| crystal | space group | system | method | result |
|---|---|---|---|---|
| Ir3Sn7 | Im-3m | (211) surface, ending in half a plane of Sn over 2 Sn | DFT (r2SCAN) | outward relaxation of surface Sn atoms relative to the slab center -0.07 Å |
| V₂CsOS₂ | P4/mmm | (101) face, top layer a half layer of VO, then S | DFT (r2SCAN) | outward relaxation of surface V atoms relative to the slab center -0.20 Å; outward relaxation of surface O atoms relative to the slab center 0.02 Å |
| Ruddlesden-Popper Zn₂K₃F₇ | - | (001) face, top layer F, then K | DFT (r2SCAN) | outward relaxation of surface F atoms relative to the slab center -0.01 Å |
| ScLiS₂ | R3̄m | (0001) face, top layer a half layer of Li, then S | DFT (r2SCAN) | outward relaxation of surface Li atoms relative to the slab center -0.60 Å |